DFT results

Q: What does rev-vdW-DF2 give for diamond-cubic Ge?
A: The transverse optical phonon frequency at the Γ point is 277 cm⁻¹ and the LO(Γ) frequency is 277 cm⁻¹.
When Ge (Fd-3m) is measured, the zone-centre TO phonon is 303 cm⁻¹ (table mostly at 300 K) and the zone-centre LO phonon is 300.7 cm⁻¹ (diamond, Raman).